| compound | space group | case | method | result | measured |
|---|---|---|---|---|---|
| Pt3Ru3MoTa | No. 187 | - | PBEsol+DMFT | Sommerfeld constant 13.072 mJ/(mol K²) | - |
| beta-dicalcium silicate (Ca2SiO4) | - | - | r2SCAN, quasi-harmonic to first order, at constant pressure, with the electrons' part, if any | heat capacity at constant pressure at 300 K (r2SCAN) 129.5 J/(mol K) | heat capacity 30.69 cal/(mol K) (larnite, 298 K) |
| Y3Se2S2 | No. 12 | - | r2SCAN, harmonic | high-to-low edge ratio of the lowest-lying vibrational band gap at the r2SCAN level (1 if no gap opens) 1.1; phonon zero-point energy computed with the r2SCAN functional 31.8 meV/atom; harmonic vibrational entropy at 298 K from r2SCAN 230.3 J/(mol K) | - |
| Cu2LiSi | No. 225 | under 5 GPa | DFT (PBEsol) | lowest Γ-point phonon frequency excluding acoustic modes (imaginary reported as negative) 155.4 cm^-1; coefficient of linear expansion at 300 K averaged over the three principal axes 14.10 ppm/K; mode-averaged Grüneisen parameter at T = 300 K 1.852; heat capacity at 300 K under constant pressure 87.92 J/(mol K); standard entropy at 298.15 K 101.52 J/(mol K) | - |